r2SCAN meta-GGA run on orthorhombic Fe2Si (diiron silicide) (space group No. 63) finished: Fe 3d orbital occupancy per atom = 6.9, occupied Fe 3d band center relative to the Fermi level = -2.84 eV, Si 3p orbital occupancy per atom = 3.1, occupied Si 3p band center relative to the Fermi level = -4.93 eV
r2SCAN meta-GGA run on Zr3Co2 (space group C2/m) finished: plasma frequency ωp = 2.44 eV, vF,rms = 2.42 ×10⁵ m/s, resistivity–mean free path product (ρλ) = 21.4 ×10⁻¹⁶ Ω m², plasma frequency along the direction where it is lowest = 1.97 eV, highest plasma frequency ωp in any direction = 2.97 eV, ρλ product along the best axis = 15.5 ×10⁻¹⁶ Ω m²
DD-RSH-CAM run on AgZnPO4 (space group P21/c), Ag on Zn's site (remark: further charges may be stable) finished: trap level Et − Ev (0/-) = 2.60 eV, trap depth Ec − Et (0/-) = 3.41 eV
TASK run on triclinic Zn5CdB2P2O14 (space group No. 1) finished: conduction-band effective mass = 0.49 m_e
r2SCAN meta-GGA run on cubic IrCu3 (space group No. 214) finished: modulus of rigidity (G) = 70 GPa, Young's modulus = 189 GPa
HSE06 hybrid DFT run on Li2ZnGeBr6 (space group P1) finished: calculated band-gap energy = 3.97 eV
optB86b-vdW run on rhombohedral Cd2Mg5O7 (space group No. 160) (remark: doubtful: it includes the strain energy of another functional's geometry) finished: formation energy = -2.31 eV atom⁻¹
r2SCAN meta-GGA run on (332) cubic Y4Si3 surface (space group No. 220) finished: surface formation energy = 1.41 J/m²
r2SCAN meta-GGA run on cubic Mn23B6 (space group No. 225) finished: bulk modulus B0 = 104 GPa
r2SCAN+rVV10 run on GeTe2 (space group P-3m1) finished: formation energy = 0.05 eV atom⁻¹
r2SCAN, averaged at 300 K, over all directions run on orthorhombic SrGa2SeS3 (space group No. 70) finished: average hole effective mass = 1.16 m_e
r2SCAN meta-GGA run on orthorhombic SrGaF5 (space group No. 19) finished: r2SCAN-calculated gap in the absence of spin-orbit effects = 6.93 eV
r2SCAN meta-GGA run on monoclinic CsTm(SeO3)Cl2 (space group No. 14) finished: bulk modulus B0 = 27 GPa
DFT (PBEsol) run on orthorhombic V3Au5 (space group No. 38), on the lattice of V3Ir5 (remark: doubtful) finished: DOS near EF (about ±0.2 eV) = 1.021 states/eV per atom, electron spin polarization in an energy window around EF = 18.49 %, largest single-site spin moment (m_max) = 1.196 Bohr magnetons
r2SCAN meta-GGA run on hexagonal YNi2Ir3 (space group No. 191) finished: spectral extent of optical hyperbolicity = 0.00 eV, average interband dielectric loss factor ε″ over the 800–2500 nm band = 58
r2SCAN meta-GGA run on Ti8Mo2Rh (space group C2/m) finished: Ti 3d orbital occupancy per atom = 2.9, occupied Ti 3d band center relative to the Fermi level = -1.44 eV, Mo 4d orbital occupancy per atom = 5.5, occupied Mo 4d band center relative to the Fermi level = -1.90 eV, Rh 4d orbital occupancy per atom = 8.3, occupied Rh 4d band center relative to the Fermi level = -3.35 eV
r2SCAN+U run on tetragonal SrBiMn2O6 (space group No. 107) finished: volume-normalized absorption cross section of a small nanosphere in water (400–700 nm) = 12 μm²/μm³, volume-normalized absorption cross section of a small nanosphere in water (700–1350 nm) = 20 μm²/μm³
r2SCAN meta-GGA run on TiPd2Ag4 (space group C2/m), -1% uniaxial strain along [010] finished: maximum distance from Pd to its first-shell neighbors = 3.164 Å
r2SCAN+U run on rhombohedral Cd2MnNpO6 (space group No. 148) finished: conduction-band effective mass = 3.20 m_e
HSE06 hybrid DFT run on trigonal BaCa2SrNb2O9 (space group No. 164) finished: highest phonon frequency at q = 0 for the cell used in the calculation = 895.4 cm^-1
r2SCAN meta-GGA run on tetragonal ZnSiAs2 (zinc silicon arsenide) (space group No. 112), (110) face finished: surface formation energy = 0.74 J/m²
r2SCAN shifted to the HSE06 gap run on orthorhombic NaMgBr2Cl (space group No. 63) finished: RI (long-wavelength limit) = 1.78, ε∞ = 3.17, index of refraction n for 589 nm light = 1.81, optical anisotropy Δn in the long-wavelength limit = 0.030, Δn at 589 nm = 0.033, Abbe's number = 38
r2SCAN meta-GGA run on tetragonal Y2Pd3PtGa4 (space group No. 115) (remark: elastically unstable) finished: C11 = 119 GPa, C12 = 128 GPa, C13 = 118 GPa, C33 = 153 GPa, C44 = 44.4 GPa, C66 = 35.3 GPa
r2SCAN+rVV10 run on (In2O3)0.351(ZnO)0.486(SnO2)0.162 glass (remark: a learned potential made the glass) finished: density ρ = 6.521 g cm⁻³, Young's modulus = 110.007 GPa, mean cationic coordination number ⟨CN⟩ = 5.209, mean bond length = 2.103 Å, formation energy per atom = -1.704 eV atom⁻¹
r2SCAN meta-GGA run on tetragonal MgTiPt2Bi2 (space group No. 122) finished: DOS at the Fermi level (SOC included) = 0.04 per eV per atom
r2SCAN+U run on monoclinic Ba2LaMoO6 (space group No. 12) finished: volume = 16.0 Å3/atom
r2SCAN+rVV10 run on rhombohedral CsTl2AcCl6 (space group No. 146) finished: conduction-band effective mass = 1.30 m_e
r2SCAN meta-GGA run on tetragonal CaCo2P2 (space group No. 139) finished: average phonon frequency of the Ca atoms = 208 cm^-1, average phonon frequency of the Co atoms = 215 cm^-1, average phonon frequency of the P atoms = 310 cm^-1
HSE06 hybrid DFT run on rhombohedral Na3Co(NO2)6 (space group No. 148) finished: calculated Eg^dir = 4.23 eV, calculated band gap in the presence of spin-orbit coupling = 4.21 eV
HSE06 hybrid DFT run on epsilon-molybdenum(VI) oxide, fluorine substitutional on oxygen, site 2e at 0.6 0.25 0.18 finished: emission bandwidth at 300 K for hole capture by a center of charge 0 = 0.57 eV
r2SCAN+D3(BJ) run on CdAt2 (space group R-3m), sheet, 1 layer finished: cleavage energy Ecl = 0.21 J/m²
r2SCAN+rVV10 with HSE06 band edges run on triclinic C15H15NO8 (space group No. 2), chlorine substitutional on oxygen, site 2i at 0.24 0.18 0.46, in equilibrium with the phases into which the crystal would decompose finished: formation energy E_f of the defect with charge +1 for a Fermi level at the top of the valence band = 0.18 eV, formation energy E_f of the defect with charge 0 for a Fermi level at the top of the valence band = 0.77 eV, formation energy E_f of the defect with charge -1 for a Fermi level at the top of the valence band = 3.18 eV